Computed values

| compound | symmetry | system | theory | remark | result |
|---|---|---|---|---|---|
| rhombohedral Ce4 N8 Pa3 U1 | R-3m | - | r2SCAN | - | ρλ product along the least favorable axis 23.9 ×10⁻¹⁶ Ω m²; spin polarization P of the electric current -20 % |
| rhombohedral Na3 Sc3 Te8 U1 | R-3m | - | r2SCAN+rVV10 | - | m_n* parallel to the (001) plane 4.1 m0; m_e* along c 2.5 m0 |
| Cd5HgS3Se3 | P3m1 | - | r2SCAN+D3(BJ) | - | conduction-band effective mass 0.10 m0 |
| Ge3AsP2 | C2/m | - | r2SCAN | - | crystallographic density D_x 4.16 g cm⁻³; ΔE vs. competing phases 1 meV/atom; crystal binding energy relative to isolated atoms 3.58 eV atom⁻¹ |
| rhombohedral Ba2 Mn1 O6 Ti1 | R-3m | - | r2SCAN+U shifted to the HSE06 gap | - | static refractive index n(0) 2.28; optical permittivity ε_opt 5.19; RI at 589 nm 2.40; Δn (long-wavelength limit) 0.077; Δn(589 nm) 0.103; Abbe coefficient 13 |
| orthorhombic Ag1 Cu1 S4 Sn2 | Fmm2 | - | r2SCAN | - | mean Bader basin volume V_Bader of Ag 22.0 Å3; mean Bader basin volume V_Bader of Cu 14.3 Å3; mean Bader basin volume V_Bader of Sn 21.2 Å3; mean Bader basin volume V_Bader of S 25.9 Å3 |
| Sb (0001) on CoGa (110) | - | - | r2SCAN+rVV10 | - | work of separation per unit area 1.32 J/m2; minimum atom–atom distance between film and substrate 2.44 Å; ΔΦ (Sb relative to CoGa) -0.78 eV |
| BaSiN2 | Cmce | interstitial Si, in the growth that favours it most | r2SCAN with HSE06 band edges | further charges may be stable | formation energy at the VBM for charge state +1 4.01 eV; formation energy at the VBM for charge state 0 6.59 eV |